Formula	Space group	System	Functional	Result
Sr2RhAuC	#123	-	r2SCAN	E_above_hull 96 meV per atom; cohesive energy 4.40 eV atom⁻¹; N(EF) 0.31 per eV per atom; γ_band 3.65 mJ/(mol K²); crystallographic density Dx 7.02 g/cc; formation enthalpy with spin-orbit coupling -0.374 eV atom⁻¹
Sr2Zr2Sb2OF2	I4/mmm	-	r2SCAN	E_above_hull 6 meV per atom; cohesive energy 5.27 eV atom⁻¹; N(EF) 0.11 per eV per atom; γ_band 2.43 mJ/(mol K²); crystallographic density Dx 5.61 g/cc; formation enthalpy with spin-orbit coupling -2.529 eV atom⁻¹
VMo2CrO6	#146	under an applied pressure of 4 GPa	PBEsol+DMFT	γ 14.66 mJ/(mol K²)
TmTa2N4	#63	-	r2SCAN, quasi-harmonic to first order, at constant pressure, with the electrons' part, if any	r2SCAN isobaric heat capacity at 300 K 135.1 J/(mol K)